First-principles data

Crystal & Symmetry & Case & Method & Remark & Result \\
\hline
SrAu3Sn3 & Pmmn & - & r²SCAN & - & 4d-projected local density of states at the Fermi level per eV per strontium atom 0.28; 5d-projected local density of states at the Fermi level per eV per gold atom 0.079; 5s-projected local density of states at the Fermi level per eV per tin atom 0.067; 5p-projected local density of states at the Fermi level per eV per tin atom 0.39 \\
HfMn$_3$CuZn & R3m & - & HSE03+SOC & - & N(E) within ~0.2 eV of E$_F$ 0.683 states/eV per atom \\
MgScTa$_2$N$_4$ & P2/m & - & r²SCAN & - & imaginary part of the dielectric constant due to interband transitions at 0.5 eV 17; imaginary part of the dielectric constant due to interband transitions at 0.75 eV 14; imaginary part of the dielectric constant due to interband transitions at 1 eV 7.9; imaginary part of the dielectric constant due to interband transitions at 1.25 eV 4.0; imaginary part of the dielectric constant due to interband transitions at 1.5 eV 2.7; imaginary part of the dielectric constant due to interband transitions at 2 eV 4.5 \\
strontium stannate & Imma & hole carriers & HSE06 with spin–orbit coupling & - & thermoelectric power (TEP) at 900 K with doping of 1e+18 per cubic centimetre 821 μV/K; thermoelectric power (TEP) at 900 K with doping of 1e+19 per cubic centimetre 623 μV/K; thermoelectric power (TEP) at 900 K with doping of 1e+20 per cubic centimetre 424 μV/K; thermoelectric power (TEP) at 900 K with doping of 1e+21 per cubic centimetre 229 μV/K \\
Pt$_2$CuAl & Cmmm & - & GGA-PBEsol & - & formation energy per atom -0.67 eV per atom \\
AuBS$_2$ & I$\bar{4}$2d & - & LDA & - & computed E$_g$ 1.55 eV \\
apatite-type Sr$_5$(PO$_4$)$_3$F & - & - & r²SCAN & - & P-site V$_{zz}$ 0.20 ×10²¹ V/m²; quadrupole asymmetry parameter for phosphorus 0.33; F-site V$_{zz}$ -0.58 ×10²¹ V/m²; quadrupole asymmetry parameter for fluorine 0.00 \\
RbNaO & R$\bar{3}$m & - & GGA-PBEsol & doubtful: two programs disagree under PBEsol & Poisson's ratio (Hill) 0.213 \\
CoBrF & C2/m & - & r²SCAN+U+rVV10 & - & hull distance 65 meV per atom; volumetric mass density 4.77 g cm⁻³ \\
Hf$_4$Mn$_3$Co & P2/m & - & r²SCAN & - & nearest-neighbour bond length d(Hf–Co) 2.72 Å; nearest-neighbour bond length d(Hf–Mn) 2.74 Å \\
TbPtGa & Pnma & - & r²SCAN & - & nearest-neighbour bond length d(Pt–Ga) 2.59 Å; nearest-neighbour bond length d(Tb–Pt) 2.91 Å \\
C$_{10}$H$_7$Cu$_3$I$_2$N$_2$S & C2/m & - & r²SCAN+rVV10 & - & ⟨q$_{Bader}$⟩(Cu) 0.46 e; ⟨q$_{Bader}$⟩(C) 0.18 e; ⟨q$_{Bader}$⟩(N) -1.31 e; ⟨q$_{Bader}$⟩(H) 0.07 e; ⟨q$_{Bader}$⟩(S) -0.21 e; ⟨q$_{Bader}$⟩(I) -0.43 e \\
Ga$_7$P$_3$As$_4$ & R3m & - & HISS & - & computed E$_g$ 2.05 eV \\
TlIn2GaBr4 & P2/m & - & r²SCAN+rVV10 & - & effective electron mass in the b direction 0.27 m_0; electron effective mass m$_e$* at 3° to [101] 0.31 m_0; electron effective mass m$_e$* at 2° to [10$\bar{1}$] 0.35 m_0 \\
Sc$_3$PtZn$_3$Si$_2$ & P$\bar{6}$2m & - & r²SCAN & - & magnitude of the Zn quadrupole coupling constant 10.8 MHz; highest nuclear quadrupole resonance frequency of zinc 3.03 MHz; Si-site V$_{zz}$ -2.15 ×10²¹ V/m²; quadrupole asymmetry parameter for silicon 0.00 \\
CuTeSe$_2$ & Cm & - & HSE06 & - & computed E$_{gap}$ with SO coupling 0.00 eV \\